Simulation summary

Sr₄FeRh₂O₉ (P321) / r2SCAN+U / magnetization 0.11 T
Mo₅Cr₃ (Cmmm) / r2SCAN / magnetization 0.081 T / spin polarization at EF -10 %
Zr₃Ti₂Rh₃ (Immm) / r2SCAN / magnetization 0.096 T / spin polarization at EF 4 %
La₄Ir₂F (Fd3̄m) / r2SCAN / magnetization 0.044 T / spin polarization at EF 15 %
Ca2NbMoO6 (P21/c) / r2SCAN / magnetization 0.00 T
ScHfNb (P4/nmm) / r2SCAN / magnetization 0.037 T / spin polarization at EF 8 %
Tl₂PuO₂F₄ (C2/m) / r2SCAN / magnetization 0.15 T
NiPdV₂O₈ (P3̄m1) / r2SCAN+U / magnetization 0.16 T
K3LiNiO4 (C2/c) / r2SCAN+U / magnetization 0.17 T
Na₃CoGa₃O₈ (R3̄m) / r2SCAN+U / magnetization 0.073 T
La₆CoRh₂ (P2₁/c) / r2SCAN / magnetization 0.015 T / spin polarization at EF 5 %
NaScVF₆ (P4₂nm) / r2SCAN+U / magnetization 0.30 T